MgIn [Cm] by DFT-r2SCAN → optical reflectivity R at 450 nm 88 %, optical reflectivity R at 550 nm 88 %, optical reflectivity R at 633 nm 88 %, optical reflectivity R at 650 nm 88 %
NiAs-type AlAs by DFT-r2SCAN → elastic shear modulus 42.5 GPa, elastic modulus (E) 111 GPa, Poisson coefficient 0.30, D_calc 4.68 g/cm^3, B 93.3 GPa, universal elastic anisotropy (A_U) 0.46; vs lab value: bulk modulus = 73 GPa (NiAs type, high-pressure phase, extrapolated to zero pressure, EDXD); AlAs (F-43m): shear modulus = 42.4 GPa, Young's modulus = 116 GPa, Poisson's ratio = 0.27; AlAs (cubic, F-43m): density = 3.76 g/cm³ (300 K)
(110)-oriented gamma-Ge3N4 surface [Fd-3m], terminated by half a plane of N, with half a plane of Ge, half a plane of N and Ge2N2 beneath, from the bulk band edges by DFT-HSE06 → surface ionization potential (IP) 7.89 eV
ZrNbMo [Imma] by DFT-r2SCAN → elastic shear modulus 51.9 GPa, elastic modulus (E) 141 GPa, Poisson coefficient 0.36, D_calc 8.09 g/cm^3, B 169 GPa, universal elastic anisotropy (A_U) 0.06
Al2BaSb2O7 [R32], calculated at 600 K by DFT-r2SCAN → 100 × F_cubic/F_harmonic at classical thermal displacements 23, four-phonon percentage of the total scattering rate of heat-carrying phonons 25, wave-like tunneling share of κ_L in percent 22
Ge5SSe3Te [R3m] by MACE-MPA-0 (machine-learned potential) → lowest optical phonon frequency at Γ (imaginary shown as negative) 34.60 cm^-1
CdAm6Si2S14 [P3] by DFT-r2SCAN → density of states at the Fermi level 0.46 per eV per atom
TaV5Sn2 [P-4m2] by DFT-r2SCAN → energy above the convex hull 55 meV atom⁻¹, crystal binding energy relative to isolated atoms 4.83 eV atom⁻¹, D_calc 8.66 g/cm^3, formation enthalpy with spin-orbit coupling -0.103 eV atom⁻¹
OsRbBr6 [R-3m] by r2SCAN+rVV10 → heat of formation -0.68 eV atom⁻¹
Mg3BeC4N8 [I222] by PET-OMat-S (machine-learned potential) → volume per atom 13.0 Å³/atom
Zn5Ag4Pt [P4/mmm] by DFT-r2SCAN → density of states at the Fermi level 0.26 per eV per atom
Al5CuNi6 [Immm] by DFT-r2SCAN → elastic modulus c44 138 GPa, elastic modulus c55 24.1 GPa, elastic modulus c66 138 GPa